Simulation summary

| crystal | symmetry | theory | result |
|---|---|---|---|
| Y2Zn5Ge | Cmcm | r2SCAN | Bader partial charge averaged over Y sites 1.67 e; Bader partial charge averaged over Zn sites -0.40 e; Bader partial charge averaged over Ge sites -1.34 e |
| PbInSe2 | Cm | r²SCAN+rVV10 | Bader partial charge averaged over Pb sites 0.85 e; Bader partial charge averaged over In sites 0.86 e; Bader partial charge averaged over Se sites -0.86 e |
| Cs2LiTaSe4 | #70 | r²SCAN+rVV10 | Bader partial charge averaged over Cs sites 0.82 e; Bader partial charge averaged over Li sites 0.87 e; Bader partial charge averaged over Ta sites 1.80 e; Bader partial charge averaged over Se sites -1.08 e |
| K2IrF6 | #164 | r2SCAN | Bader partial charge averaged over K sites 0.92 e; Bader partial charge averaged over Ir sites 2.13 e; Bader partial charge averaged over F sites -0.66 e |